Calculated properties

crystal; symmetry; method; CIE 1976 lightness; a* (CIELAB colour); CIE 1976 b* coordinate; chroma in the CIE L*a*b* colour space
CaAg4Zn2; I4/mmm; r²SCAN; 89; -1; 4; 4
tetragonal AlCu2YSi; I4mm; r²SCAN; 73; 1; 2; 2